Calculated properties

When BeF₂ [I2₁3] is calculated with HSE06, the computed band gap is 10.59 eV. In the lab, LaMg3 (Fm-3m) shows a formation enthalpy of -53.6 kJ/mol. We ran r2SCAN+rVV10 on LaMg3 [Fm-3m] and found that its formation energy is -0.15 eV per atom. When BiThAcTe [P4/mmm] is calculated with r2SCAN, the density is 9.20 g/cm³, the energy above competing phases is 109 meV/atom, the cohesive energy is 4.68 eV/atom and the states at Fermi level is 0.69 per eV per atom. We ran r2SCAN, with polar phonons by Feynman's polaron on AgLiSe [F4̄3m] and found that its mass of the electrons' large polaron is 0.118 mₑ and its mass of the holes' large polaron is 0.829 mₑ.